DFT results

When AmBi$_3$Ce$_2$ [P-3m1, No. 164] is calculated with r2SCAN+rVV10, the interband imaginary permittivity ε″ at 0.5 eV is 12, the interband imaginary permittivity ε″ at 0.75 eV is 11, the interband imaginary permittivity ε″ at 1 eV is 17, the interband imaginary permittivity ε″ at 1.25 eV is 13, the interband imaginary permittivity ε″ at 1.5 eV is 11 and the interband imaginary permittivity ε″ at 2 eV is 11.
When Gd$_2$H$_2$Sn [I4/mmm, No. 139] is calculated with r2SCAN, the interband imaginary permittivity ε″ at 0.5 eV is 26, the interband imaginary permittivity ε″ at 0.75 eV is 22, the interband imaginary permittivity ε″ at 1 eV is 22, the interband imaginary permittivity ε″ at 1.25 eV is 21, the interband imaginary permittivity ε″ at 1.5 eV is 19 and the interband imaginary permittivity ε″ at 2 eV is 16.
When AgGa$_2$Zn [P4/mmm, No. 123] is calculated with r2SCAN, the interband imaginary permittivity ε″ at 3 eV is 7.9 and the interband imaginary permittivity ε″ at 5 eV is 2.3.
We ran r2SCAN on Sc2Mg2InGa [P-6m2] and found that its interband imaginary permittivity ε″ at 3 eV is 15 and its interband imaginary permittivity ε″ at 5 eV is 6.9.
We ran r2SCAN on IrZr [Pm-3m, No. 221] and found that its interband imaginary permittivity ε″ at 3 eV is 14 and its interband imaginary permittivity ε″ at 5 eV is 12.
We ran r2SCAN on Hf2PdZn [P4/mmm] and found that its interband imaginary permittivity ε″ at 0.5 eV is 45, its interband imaginary permittivity ε″ at 0.75 eV is 36, its interband imaginary permittivity ε″ at 1 eV is 37, its interband imaginary permittivity ε″ at 1.25 eV is 30, its interband imaginary permittivity ε″ at 1.5 eV is 27 and its interband imaginary permittivity ε″ at 2 eV is 20.
When Au$_4$Y$_5$Zn [P4/mmm, No. 123] is calculated with r2SCAN, the interband imaginary permittivity ε″ at 0.5 eV is 60, the interband imaginary permittivity ε″ at 0.75 eV is 57, the interband imaginary permittivity ε″ at 1 eV is 30, the interband imaginary permittivity ε″ at 1.25 eV is 15, the interband imaginary permittivity ε″ at 1.5 eV is 9.6 and the interband imaginary permittivity ε″ at 2 eV is 8.4.
We ran r2SCAN on B$_5$Y$_2$ [P2$_1$/c, No. 14] and found that its interband imaginary permittivity ε″ at 0.5 eV is 43, its interband imaginary permittivity ε″ at 0.75 eV is 35, its interband imaginary permittivity ε″ at 1 eV is 27, its interband imaginary permittivity ε″ at 1.25 eV is 19, its interband imaginary permittivity ε″ at 1.5 eV is 15 and its interband imaginary permittivity ε″ at 2 eV is 14.